Compound & Space group & Method & Formation energy [eV per atom] \\
\hline
Fe$_{3}$Na$_{7}$O$_{10}$ & C2/m, No. 12 & r2SCAN+U & -1.58 \\
PtCdO$_{3}$ & Cmcm, No. 63 & r2SCAN & -0.90 \\
In$_{3}$Li$_{2}$ & C2/m, No. 12 & r2SCAN & -0.27 \\
(HF)3(NF3) & R-3 & r2SCAN+D4 & -1.20 \\
Tc$_{2}$PaTm & Fm$\bar{3}$m, No. 225 & r2SCAN & -0.24 \\
BeB$_{2}$C$_{2}$ & Pmmn, No. 59 & r2SCAN & -0.15 \\
AuTlPSe$_{3}$ & C2/m, No. 12 & PBE & -0.22 \\
TaCrRa$_{2}$O$_{6}$ & Fm$\bar{3}$m, No. 225 & r2SCAN+U & -3.05 \\